Computed values

Compound	Space group	Method	Remark	Formation enthalpy [eV/atom]
Sc2Ni4GaGe3	P-4m2	DFT-r2SCAN	-	-0.6
Cd3Hg5S7Se	No. 156	PET-OMat-S (machine-learned potential)	-	-0.3
Y3ScRu6Ni2	R3m	DFT-r2SCAN	-	-0.4
MgAgF4	P21/c	r²SCAN+SOC	doubtful: it includes the strain energy of another functional's geometry	-2.5